First-principles data

[PBEsol+DMFT at 600 K with a fixed double counting] tetragonal Ni₄Pd₇Zn (No. 123), double counting: fixed, kelvin: 600: magnetic ions' share of the states at the poorer edge of the gap by DMFT, taken as 0 if there is no gap or a wide band sets it = 0.00 %
[r2SCAN+DMFT at 600 K with a fixed double counting] monoclinic Mn₄Al₅ (No. 12), double counting: fixed, bands: r2scan, kelvin: 600: magnetic ions' share of the states at the poorer edge of the gap by DMFT, taken as 0 if there is no gap or a wide band sets it = 0.00 %
[r2SCAN+DMFT at 600 K with a fixed double counting] orthorhombic Zr₆MnRu₃Ga₂O₂ (No. 44): magnetic ions' share of the states at the poorer edge of the gap by DMFT, taken as 0 if there is no gap or a wide band sets it = 0.00 %
[r2SCAN+DMFT at 600 K] monoclinic CsFeMoO₅ (No. 4), double counting: following, kelvin: 600: magnetic ions' share of the states at the poorer edge of the gap by DMFT, taken as 0 if there is no gap or a wide band sets it = 4 %
[PBEsol+DMFT at 600 K] rhombohedral ScVN₂ (No. 166): magnetic ions' share of the states at the poorer edge of the gap by DMFT, taken as 0 if there is no gap or a wide band sets it = 0.00 %
[PBEsol+DMFT at 600 K with a fixed double counting] hexagonal ThTcCo₃ (No. 187), double counting: fixed, kelvin: 600: magnetic ions' share of the states at the poorer edge of the gap by DMFT, taken as 0 if there is no gap or a wide band sets it = 0.00 %
[PBEsol+DMFT at 600 K with a fixed double counting] ZrGa2-type TiAl₂: magnetic ions' share of the states at the poorer edge of the gap by DMFT, taken as 0 if there is no gap or a wide band sets it = 0.00 %
[r2SCAN+DMFT at 600 K with a fixed double counting] tetragonal Ni₆AlSi (No. 123): magnetic ions' share of the states at the poorer edge of the gap by DMFT, taken as 0 if there is no gap or a wide band sets it = 0.00 %
[PBEsol+DMFT at 600 K with a fixed double counting] tetragonal Fe₄Pt (No. 87): magnetic ions' share of the states at the poorer edge of the gap by DMFT, taken as 0 if there is no gap or a wide band sets it = 0.00 %, mean lasting moment of the Fe atoms by DMFT = 2.24 μB
[r2SCAN+DMFT at 600 K with a fixed double counting] CsCl-type TiAl, double counting: fixed, bands: r2scan, kelvin: 600: magnetic ions' share of the states at the poorer edge of the gap by DMFT, taken as 0 if there is no gap or a wide band sets it = 0.00 %
[PBEsol+DMFT at 600 K with a fixed double counting] tetragonal Ti₂MoGe₂ (No. 127): magnetic ions' share of the states at the poorer edge of the gap by DMFT, taken as 0 if there is no gap or a wide band sets it = 0.00 %
[PBEsol+DMFT at 600 K with a fixed double counting] Co3Ga2Ge2 (Immm): magnetic ions' share of the states at the poorer edge of the gap by DMFT, taken as 0 if there is no gap or a wide band sets it = 0.00 %
[r2SCAN+DMFT at 600 K with a fixed double counting] Y5FeRu (Cc), double counting: fixed, bands: r2scan, kelvin: 600: magnetic ions' share of the states at the poorer edge of the gap by DMFT, taken as 0 if there is no gap or a wide band sets it = 0.00 %
[PBEsol+DMFT at 600 K with a fixed double counting] orthorhombic MnTa₉Nb₂S₆ (No. 28), double counting: fixed, bands: pbesol, kelvin: 600: magnetic ions' share of the states at the poorer edge of the gap by DMFT, taken as 0 if there is no gap or a wide band sets it = 0.00 %
[r2SCAN+DMFT at 600 K] Sr2GaIrO6 (C2/m): magnetic ions' share of the states at the poorer edge of the gap by DMFT, taken as 0 if there is no gap or a wide band sets it = 0.00 %
[r2SCAN+DMFT at 600 K with U = 4.2 eV] tetragonal SrMo₂O₄ (No. 141), u: 4.2, double counting: following, bands: r2scan, kelvin: 600: magnetic ions' share of the states at the poorer edge of the gap by DMFT, taken as 0 if there is no gap or a wide band sets it = 80 %
[r2SCAN+DMFT at 600 K with a fixed double counting] Co2NiPt (P4/mmm), double counting: fixed, bands: r2scan, kelvin: 600: magnetic ions' share of the states at the poorer edge of the gap by DMFT, taken as 0 if there is no gap or a wide band sets it = 0.00 %
[PBEsol+DMFT at 600 K] Cu4PdAl5O10 (R-3m): magnetic ions' share of the states at the poorer edge of the gap by DMFT, taken as 0 if there is no gap or a wide band sets it = 0.00 %
[PBEsol+DMFT at 600 K with a fixed double counting] trigonal CoNi₂ (No. 164), double counting: fixed, kelvin: 600: magnetic ions' share of the states at the poorer edge of the gap by DMFT, taken as 0 if there is no gap or a wide band sets it = 0.00 %